DFT results

F3 Rb1 Ta1 (Pm-3m, no. 221)
functional: MS-PBEl
remark: doubtful: the cells may be in different spin or electronic states, so their differences needn't come from the stated change
unit cell volume: 82.79 Å³
number of atoms in the cell: 5

h-MgO
functional: PBEsol
unit cell volume: 44.23 Å³
number of formula units Z: 2

Ba1 Cd1 Zn1 (C2/m, no. 12)
functional: r2SCAN+SOC
unit cell volume (Z = 4): 343.7 Å³
volume per atom: 28.64 Å³

Ba1 Hf2 O6 Pb1 (Fm-3m, no. 225)
functional: HSE06
unit cell volume (Z = 4): 573.3 Å³

Nd1 Pd3 S4 (Pm-3n, no. 223)
functional: r2SCAN
unit cell volume: 305.4 Å³
number of formula units Z: 2
volume per atom: 19.09 Å³

Hf1 O4 Ti1 (P-4m2, no. 115)
functional: PW91
unit cell volume (6 atoms): 64.42 Å³

Rb3RhH6 (Fm-3m)
functional: r2SCAN
unit cell volume (40 atoms): 657.6 Å³
volume per atom: 16.44 Å³

Mg2 O3 Zn1 (P-3m1, no. 164)
functional: HSE06
unit cell volume (6 atoms): 56.64 Å³

Sn2CdIn (Fm-3m)
functional: PBE
unit cell volume (Z = 4): 429.9 Å³

Cd1 S2 Zn1 (P-4m2, no. 115)
functional: PET-MAD-S 1.6+D3(BJ) (machine-learned potential)
unit cell volume (4 atoms): 87.79 Å³

Ge1 Pd1 Ti1 (Pnma, no. 62)
functional: LDA
unit cell volume (12 atoms): 177.2 Å³

Al1 Co3 Li4 O8 (R-3m, no. 166)
functional: PBE+U
unit cell volume (hexagonal axes, 48 atoms): 393.1 Å³

SrCd2As2 (P-3m1)
functional: PBEsol
unit cell volume (Z = 1): 125.4 Å³
volume per atom: 25.08 Å³

gamma-CuBr
functional: AM05
unit cell volume (8 atoms): 177.0 Å³

Ba2CaZn3O3S3 (R3)
functional: MACE-MPA-0 (machine-learned potential)
unit cell volume (hexagonal axes, Z = 3): 739.7 Å³

Pb2SeTe (R-3m)
functional: PBE
unit cell volume (hexagonal axes): 397.7 Å³
number of formula units Z: 3

Cu3 Pt1 Rh2 (Amm2, no. 38)
functional: HSE06
unit cell volume: 157.5 Å³
number of formula units Z: 2

Ge1 Hf1 O4 (I4_1/amd, no. 141)
functional: PBEsol
unit cell volume: 275.9 Å³
number of formula units Z: 4

Li2 Nb1 Se4 V1 (P-6m2, no. 187)
functional: SevenNet-0 (machine-learned potential)
unit cell volume: 144.1 Å³
number of formula units Z: 1

Mg4 S16 Sc5 Ti3 (R-3m, no. 166)
functional: r2SCAN
unit cell volume (hexagonal axes, 84 atoms): 1765 Å³

C10H10Au2Cl2N2S2 (P-1, no. 2)
functional: HSE06+D3
unit cell volume: 771.3 Å³
number of formula units Z: 2
volume per atom: 13.77 Å³

Ca1 O6 Pb2 Sr1 (Pmc2_1, no. 26)
functional: SevenNet-l3i5 (machine-learned potential)
unit cell volume: 296.4 Å³
number of formula units Z: 2

Cd2 Ni3 Pt3 (Pmmm, no. 47)
functional: HSE06
unit cell volume (8 atoms): 120.8 Å³

SnGeTe2 (Pm)
functional: HSE06
unit cell volume: 122.4 Å³
number of atoms in the cell: 4